Cu₂Ti (No. 191); PET-OMAD-S (machine-learned potential); entropy at 298.15 K: 92.25 J/(mol K)
AgSrO₂ (No. 123); DFT (PBEsol); entropy at 298.15 K: 117.32 J/(mol K)
LuCaS₂ (No. 123); DFT (PBEsol); entropy at 298.15 K: 117.32 J/(mol K)
RuRhAl2 (P4/mmm); DFT (PBEsol); entropy at 298.15 K: 97.60 J/(mol K)
Mg₃BN₃ (No. 123), pressurized to 5 GPa; DFT (r2SCAN); entropy at 298.15 K: 97.58 J/(mol K)
Zr₂CN₄ (No. 164); DFT (r2SCAN); entropy at 298.15 K: 116.55 J/(mol K)
Mg₂Ge (No. 129); DFT (PBEsol); entropy at 298.15 K: 100.29 J/(mol K); vs experimental value: Mg2Ge (Fm-3m): standard entropy 86.7 J/(mol K) (298 K)
B₂CSe (No. 122); DFT (PBEsol); entropy at 298.15 K: 41.80 J/(mol K)
ScSe (No. 187); PET-OMAD-S (machine-learned potential); entropy at 298.15 K: 61.66 J/(mol K)
beta-TeO₃, pressurized to 4 GPa; DFT (r2SCAN); entropy at 298.15 K: 59.12 J/(mol K); vs experimental value: TeO3 (R-3c) at ambient pressure: standard entropy 63.48 J/(mol K) (298 K)
CaIn2As2 (R-3m); PET-OMAD-S (machine-learned potential); entropy at 298.15 K: 195.85 J/(mol K)
Cd₂CaSb₂ (No. 164); DFT (PBEsol); entropy at 298.15 K: 225.75 J/(mol K)
anti-K2NiF4-type Ca₄P₂O; PET-OMAD-S (machine-learned potential); entropy at 298.15 K: 209.79 J/(mol K)
Pb3S2Se (P-3m1); DFT (r2SCAN); entropy at 298.15 K: 287.34 J/(mol K)
α-B (No. 166), pressurized to 10 GPa; DFT (r2SCAN); entropy at 298.15 K: 4.790 J/(mol K); vs experimental value: B (β, R-3m) at ambient pressure: standard entropy 5.86 J/(mol K) (298.15 K)
LiRbS (No. 129); DFT (PBEsol); entropy at 298.15 K: 98.22 J/(mol K)